Within DFT (r2SCAN), Ba3Er4O9 in R32 is found to have an electronic contribution to the dielectric constant of 3.92, an index of refraction of 1.98, a birefringence magnitude of 0.032, an electronic zero-frequency reflectivity R(0) of 0.108, an electronic polarizability αe of 31.2 Å³ per formula unit and a frequency of the highest polar LO mode of 686 1/cm.
KNa2BN2 in I4/mmm was studied in DFT (r2SCAN), where its electronic contribution to the dielectric constant equals 3.01, its ionic permittivity equals 5.91, its index of refraction equals 1.74, its birefringence magnitude equals 0.137, its electronic zero-frequency reflectivity R(0) equals 0.072 and its electronic polarizability αe equals 8.70 Å³ per formula unit.
Experimentally, ZnO (P63mc) has an electronic permittivity of 3.75 (wurtzite). zinc(II) oxide (ZnO) was studied in DFT (r2SCAN), where its electronic contribution to the dielectric constant equals 4.37, its minimum optical phonon frequency at q = 0 equals 92 1/cm, its max. Gamma-point phonon frequency (incl. LO/TO splitting) equals 566 1/cm and its mean wavenumber of the polar vibrational modes equals 389 1/cm.
Ba2PbUO6 in Fm-3m was studied in hybrid DFT (HSE06), where its electronic contribution to the dielectric constant equals 4.85, its index of refraction equals 2.20, its birefringence magnitude equals 0.000, its electronic zero-frequency reflectivity R(0) equals 0.141 and its electronic polarizability αe equals 24.1 Å³ per formula unit.
Measurements on NaFe3(SO4)2(OH)6 (natrojarosite, R-3m) find a refractive index of 1.83 (single crystal, at 589 nm, in the basal plane). Within hybrid DFT (HSE06), NaFe3(SO4)2(OH)6 in C2 is found to have an electronic contribution to the dielectric constant of 3.11, an index of refraction of 1.76, a birefringence magnitude of 0.107, an electronic zero-frequency reflectivity R(0) of 0.076 and an electronic polarizability αe of 25.3 Å³ per formula unit.
Within hybrid DFT (HSE06), Ca3Fe2(SeO3)6 in R-3c is found to have an electronic contribution to the dielectric constant of 3.41, an index of refraction of 1.85, a birefringence magnitude of 0.091, an electronic zero-frequency reflectivity R(0) of 0.088 and an electronic polarizability αe of 43.9 Å³ per formula unit.
Within hybrid DFT (HSE06), KCoP3O9 in P-6c2 is found to have an electronic contribution to the dielectric constant of 2.45, an index of refraction of 1.57, a birefringence magnitude of 0.004, an electronic zero-frequency reflectivity R(0) of 0.049 and an electronic polarizability αe of 14.6 Å³ per formula unit.
La4Co3FeO12 in P-1 was studied in hybrid DFT (HSE06), where its electronic contribution to the dielectric constant equals 5.90, its index of refraction equals 2.43, its birefringence magnitude equals 0.103, its electronic zero-frequency reflectivity R(0) equals 0.174 and its electronic polarizability αe equals 34.2 Å³ per formula unit.